Computed values

- trigonal AgIn<sub>2</sub>GaF<sub>6</sub> (P-3m1, no. 164): DFT-r2SCAN conventional cell volume 180.9 Å³, number of formula units Z 1
- hexagonal Ti<sub>3</sub>WN<sub>6</sub> (P6<sub>3</sub>/mcm, no. 193): DFT-r2SCAN conventional cell volume 218.4 Å³, number of formula units Z 2
- NbWO4 (Pmn21): DFT-r2SCAN conventional cell volume 137.2 Å³, number of formula units Z 2
- cubic Ag<sub>7</sub>Si (Fm-3m, no. 225): DFT-PBEsol conventional cell volume 523.4 Å³, number of atoms in the cell 32, volume per atom 16.36 Å³
- trigonal NaLiS<sub>2</sub> (P3m1, no. 156): WC conventional cell volume 154.3 Å³, number of formula units Z 2
- PrRh3Si2 (Imma): r2SCAN+rVV10 conventional cell volume (Z = 4) 387.1 Å³
- BiTaSe2 (P-6m2): r2SCAN+rVV10 conventional cell volume 95.64 Å³, number of formula units Z 1
- tetragonal Fr<sub>3</sub>Sn<sub>2</sub>Br<sub>7</sub> (I4/mmm, no. 139): r2SCAN+rVV10 conventional cell volume 988.3 Å³, number of atoms in the cell 24
- rhombohedral Mn<sub>3</sub>TeO<sub>6</sub> (R-3, no. 148): r2SCAN+U conventional cell volume (hexagonal axes, 60 atoms) 732.6 Å³
- orthorhombic ordered Cd<sub>0.25</sub>Hg<sub>0.75</sub>S (Amm2, no. 38): PET-OMAD-S (machine-learned potential) conventional cell volume (16 atoms) 402.7 Å³
- monoclinic Nb<sub>6</sub>Si (C2/m, no. 12): DFT-r2SCAN conventional cell volume 493.4 Å³, number of formula units Z 4, volume per atom 17.62 Å³
- cubic Hf<sub>3</sub>VC<sub>4</sub> (Pm-3m, no. 221): PET-MAD-S 1.6 (machine-learned potential) conventional cell volume (8 atoms) 93.44 Å³
- trigonal CaYCu<sub>2</sub>Sn<sub>2</sub> (P-3m1, no. 164): DFT-PBEsol conventional cell volume 129.8 Å³, number of formula units Z 1, volume per atom 21.64 Å³
- orthorhombic Ga<sub>3</sub>AlBP<sub>5</sub> (Imm2, no. 44): PET-MAD-S 1.6 (machine-learned potential) conventional cell volume (Z = 2) 368.3 Å³, volume per atom 18.41 Å³
- 4H-SiC (P6<sub>3</sub>mc, no. 186): PBEsol+D3(BJ) conventional cell volume (Z = 4) 81.72 Å³, volume per atom 10.22 Å³
- tetragonal CaAgCu<sub>4</sub> (I-4m2, no. 119): vdW-DF2 conventional cell volume (Z = 2) 200.9 Å³
- triclinic C<sub>30</sub>H<sub>22</sub>Co<sub>2</sub>N<sub>4</sub>O<sub>10</sub> (P-1, no. 2): r2SCAN+rVV10 conventional cell volume (68 atoms) 639.9 Å³
- cubic Ge (Ia-3, no. 206): GFN1-xTB (tight binding) conventional cell volume (16 atoms) 361.0 Å³
- LaAgZnGa2 (F222): DFT-PBEsol conventional cell volume 394.3 Å³, number of formula units Z 4, volume per atom 19.71 Å³
- trigonal Tl<sub>2</sub>S (P31m, no. 157): r2SCAN+rVV10 conventional cell volume (9 atoms) 260.5 Å³
- LaNi2Sn2 (I4/mmm): DFT-PBEsol conventional cell volume (10 atoms) 202.2 Å³
- monoclinic NaNbO<sub>2</sub>F<sub>2</sub> (Pc, no. 7): r2SCAN+rVV10 conventional cell volume 156.0 Å³, number of formula units Z 2
- orthorhombic AuF<sub>4</sub> (Fdd2, no. 43): DFT-r2SCAN conventional cell volume (40 atoms) 556.0 Å³
- triclinic Zn<sub>2</sub>AlSn<sub>7</sub> (P-1, no. 2): DFT-r2SCAN conventional cell volume (Z = 2) 593.4 Å³